DFT results

With r²SCAN, we obtain for Mg2Cd3TeS4 [I-4m2] a density of 4.10 g/cm³, an energy above competing phases of 42 meV/atom and a cohesive energy of 3.14 eV/atom.
With r2SCAN+U, we obtain for brownmillerite Ca2GaMnO5 [#62] a formation energy of -2.69 eV/atom.
With r²SCAN, we obtain for Ga3Ru4Ta [#139] a bulk modulus of 244 GPa.
Calculations on n-type carriers in chalcopyrite copper indium telluride with r2SCAN + SOC (remark: The undoped crystal's own electrons and holes change the coefficient by 10 μV/K or more up to 10¹⁸ per cm³ at 600 K and up to 10¹⁹ at 900 K, and the second set's often at heavier doping and lower temperature too. Those values hang on the gap, and on giving electrons and holes the same relaxation time. r2SCAN usually makes a gap too narrow. HSE06 gives these bands a gap of 0.80 eV) yield a highest power factor over relaxation time (300 K) of 7.4 ×10¹⁰ W/(m K² s), a highest power factor over relaxation time (600 K) of 26 ×10¹⁰ W/(m K² s) and a highest power factor over relaxation time (900 K) of 49 ×10¹⁰ W/(m K² s).
Calculations on HgGe2S2 [R-3m] with r²SCAN yield a formation energy of -0.19 eV/atom.
Calculations on Cl7NaSr3 [#63] with r2SCAN+rVV10 yield a volume of 28.8 Å³/atom.
Calculations on AlHgSb3Si [#6] with r2SCAN+rVV10 yield an energy above competing phases of 55 meV/atom, a cohesive energy of 2.97 eV/atom and a states at Fermi level of 0.13 per eV per atom.
Calculations on TaB2(10-11) (P6/mmm) grown on Bi2O2Te(112) (I4/mmm) with r2SCAN+rVV10 yield a shortest distance across of 2.21 Å.